crystal  space group  method  remark  magnetic moment [μB per formula unit]
Ba3V2MoO9  P1  r2SCAN meta-GGA  another spin order may be lower  4.00
Co6TiTa  I4mm, tetragonal  DFT-LDA  another spin order may be lower  4.29
MgLiGe  F-43m, cubic  r2SCAN meta-GGA  -  0.00
RhLi2K2O4  C2/m, monoclinic  GGA-PBEsol  another spin order may be lower  0.99